DFT results

1. tetragonal AgCuHgGeTe₄ (I4̄): GW (G₀W₀@HSE06) QP renormalization factor Z_VBM 0.72, CBM quasiparticle weight Z 0.74
2. Ni3O4 (Cmmm): GW (G₀W₀@r2SCAN) QP renormalization factor Z_VBM 0.62, CBM quasiparticle weight Z 0.68
3. orthorhombic Ir₂S₃ (Pbcn): GW (G₀W₀@r2SCAN) QP renormalization factor Z_VBM 0.77, CBM quasiparticle weight Z 0.77